Q: What does r2SCAN+SOC give for In4PN2Sb (space group Pm)?
A: The cell volume V (Z = 1) is 173.3 Å³.

Q: What does r²SCAN give for TaAl2 (space group Immm, orthorhombic)?
A: The cell volume V (Z = 2) is 97.44 Å³ and the volume per atom is 16.24 Å³.

Q: What does PET-OMat-S (machine-learned potential) give for Cs3BiAs6Se12 (space group P-3)?
A: The cell volume V is 774.5 Å³ and the number of atoms in the cell is 22.

Q: What does PBEsol give for AuCuIn2Te4 (space group I-4)?
A: The cell volume V (16 atoms) is 496.7 Å³.

Q: What does r²SCAN give for CaY2Ag3In3 (space group Amm2, orthorhombic)?
A: The cell volume V is 421.0 Å³ and the number of atoms in the cell is 18.

Q: What does HSE06 give for Ga3AlPAs3 (space group R3m, rhombohedral)?
A: The cell volume V (hexagonal axes) is 535.0 Å³ and the number of formula units Z is 3.

Q: What does r2SCAN+rVV10 give for PtInS4 (space group P-3, trigonal)?
A: The cell volume V is 1643 Å³ and the number of atoms in the cell is 72.

Task: estimate the r2SCAN+rVV10 result for Cs2HgTe2 (space group Ibam, orthorhombic).
Answer: cell volume V 902.4 Å³ and number of formula units Z 4

Q: What does PW91 give for 4H diamond (carbon) (space group P6_3/mmc, hexagonal)?
A: The cell volume V (8 atoms) is 45.57 Å³ and the volume per atom is 5.696 Å³.

Task: estimate the HSE06 result for HgZn2Te3 (space group Imm2, orthorhombic).
Answer: cell volume V (Z = 2) 371.4 Å³

Task: estimate the HSE06 result for CsKSSe (space group P3m1, trigonal).
Answer: cell volume V 154.6 Å³ and number of formula units Z 1

Q: What does PBE give for zinc tin trioxide (ZnSnO3) (space group Pnma, orthorhombic)?
A: The cell volume V (Z = 4) is 229.8 Å³.

Task: estimate the r²SCAN result for Sm2TaC2N (space group P-3m1, trigonal).
Answer: cell volume V (6 atoms) 87.00 Å³

Task: estimate the r2SCAN+D3(BJ) result for beryllium monosulfide (BeS) (space group R-3m, rhombohedral).
Answer: cell volume V (hexagonal axes, 12 atoms) 186.2 Å³ and volume per atom 15.51 Å³

Q: What does PBE give for BaNiO3 (space group Pnma)?
A: The cell volume V (20 atoms) is 275.8 Å³ and the volume per atom is 13.79 Å³.

Q: What does CHGNet 0.3.0 (machine-learned potential) give for ilmenite-type MgSnO3 (space group R-3)?
A: The cell volume V (hexagonal axes) is 352.8 Å³ and the number of formula units Z is 6.

Task: estimate the GFN1-xTB (tight binding) result for Ga2Al3P5 (space group C2, monoclinic).
Answer: cell volume V 436.4 Å³, number of formula units Z 2 and volume per atom 21.82 Å³

Q: What does r²SCAN give for CaPtGa2O5 (space group P2_1/m, monoclinic)?
A: The cell volume V (Z = 2) is 217.8 Å³.

Task: estimate the GFN1-xTB (tight binding) result for TaSi3C4 (space group P3m1, trigonal).
Answer: cell volume V 95.21 Å³, number of atoms in the cell 8 and volume per atom 11.90 Å³

Q: What does r²SCAN give for Ti6MoGe (space group I4/mmm, tetragonal)?
A: The cell volume V (Z = 2) is 262.9 Å³ and the volume per atom is 16.43 Å³.

Task: estimate the LDA result for In3Ge (space group I4/mmm, tetragonal).
Answer: cell volume V 183.3 Å³ and number of atoms in the cell 8

Task: estimate the r2SCAN-L result for MoIr3 (space group P63/mmc).
Answer: cell volume V 117.4 Å³ and number of formula units Z 2

Q: What does PET-OMAD-S (machine-learned potential) give for OsTl2 (space group Fddd, orthorhombic) (remark: doubtful)?
A: The cell volume V is 562.8 Å³ and the number of formula units Z is 8.

Q: What does r2SCAN+U+rVV10 give for (VO)2(SO4)2·H2O (space group P-1)?
A: The cell volume V is 410.0 Å³ and the number of atoms in the cell is 34.

Q: What does r2SCAN+D3(BJ) give for GeSiSb2Cl2 (space group Pmm2)?
A: The cell volume V is 176.7 Å³ and the number of formula units Z is 1.

Task: estimate the PBE result for stishovite (silicon(IV) oxide).
Answer: cell volume V (6 atoms) 48.33 Å³

Task: estimate the PET-MAD-S 1.6 (machine-learned potential) result for WSe3 (space group P6/mmm).
Answer: cell volume V (12 atoms) 374.3 Å³

Task: estimate the r2SCAN+D3(BJ) result for AgBiF4 (space group R-3m).
Answer: cell volume V (hexagonal axes) 277.0 Å³ and number of atoms in the cell 18

Task: estimate the r²SCAN result for CsRbHfO3 (space group Cmcm, orthorhombic).
Answer: cell volume V 513.6 Å³ and number of formula units Z 4

Task: estimate the rev-vdW-DF2 result for aluminum monophosphide (AlP) (space group P-6m2, hexagonal).
Answer: cell volume V (4 atoms) 82.99 Å³

Q: What does r²SCAN give for Tl2PdHgF6 (space group C2/m, monoclinic)?
A: The cell volume V (Z = 2) is 350.4 Å³.

Q: What does r2SCAN+D3(BJ)-ATM+SOC give for Sr2ZnBi2 (space group Cmc2_1, orthorhombic)?
A: The cell volume V is 667.5 Å³ and the number of formula units Z is 4.